Computed values

Formula  Symmetry  System  Functional  Remark  Result
rhombohedral Pt₃Te₄(0001)/monoclinic HfO₂(10-1)  -  -  r2SCAN+rVV10 with HSE06 band edges  this method failed a lab check: a barrier's change between two metals on one substrate  E_c − E_F at the interface 3.20 eV; E_F − E_v at the interface 2.46 eV
trigonal Cu₂Co  P-3m1  -  r²SCAN  -  density of states N(E) averaged over approximately E_F ± 0.2 eV 0.673 states/eV per atom; spin polarization near the Fermi level -53.64 %; max. atomic spin moment m_s 1.935 μ_B
amorphous Ge16Sb10As6S68  -  -  r2SCAN+rVV10  a learned potential made the glass; this method failed its lab check; its conductivities tend to be low  thermal conductivity (Allen-Feldman, 100 K) 0.140 W/mK; thermal conductivity (Allen-Feldman, 150 K) 0.155 W/mK; thermal conductivity (Allen-Feldman, 200 K) 0.163 W/mK; thermal conductivity (Allen-Feldman, 250 K) 0.168 W/mK; thermal conductivity (Allen-Feldman, 400 K) 0.174 W/mK; thermal conductivity (Allen-Feldman, 500 K) 0.175 W/mK
tetragonal Nb₄C₃  I4/mmm  lattice parameters set to W₄C₃ values  HSE  -  density of states N(E) averaged over approximately E_F ± 0.2 eV 0.304 states/eV per atom
YGa3Al2  P-3m1  (10-10) surface, 7.8 Å film  MS0  doubtful: it includes the strain energy of another functional's geometry  surface energy 1.1 J/m^2
tetragonal CdIn₂SnP₄  I-4  -  DD-r2SCANH with spin-orbit coupling  -  DD-r2SCANH minimum direct gap minus fundamental gap 0.00 eV
Na2TiGeO5  P4/nmm  -  r²SCAN  -  3d orbital population per Ti atom (occupied states) 2.0; occupied Ti 3d band center relative to the valence band maximum -2.73 eV; 4s orbital population per Ge atom (occupied states) 0.5; occupied Ge 4s band center relative to the valence band maximum -6.84 eV; 4p orbital population per Ge atom (occupied states) 1.0; occupied Ge 4p band center relative to the valence band maximum -4.00 eV
monoclinic TlCa₂PuBr₈  P2/m  -  HSE  -  theoretical electronic band gap 2.6 eV